DFT results

Formula	Space group	Method	Result
CdPbPo2	P3m1	r2SCAN+rVV10	bulk elastic modulus 34 GPa
Y2Pd6B	Fm-3m	r²SCAN	ρ 9.43 g/cc; cohesion energy 5.18 eV/atom; D(EF) 1.07 per eV per atom
SrBeSiO4	I-4	r²SCAN	ion-clamped dielectric constant (r²SCAN) 2.72
LiPd4In3	Im-3m	r²SCAN	calculated Eg 0.0 eV
SrBeO2	Cmce	r²SCAN	formation energy -3.0 eV/atom
NbMoN2	P63/mmc	PET-OMat-S (machine-learned potential)	formation energy -0.8 eV/atom
SbSeBr	P3m1	r2SCAN+rVV10	electron density-of-states effective mass 0.40 m₀; smallest principal value of the conduction-band effective mass tensor 0.29 m₀; electron effective mass in the heaviest direction 0.90 m₀; vertical energy gap from the conduction band edge to the next band up 1.02 eV; hole DOS mass 2.00 m₀; mh* along the lightest direction 0.61 m₀
K3La3Te2S4	P-3m1	HSE06	calculated smallest direct gap 2.69 eV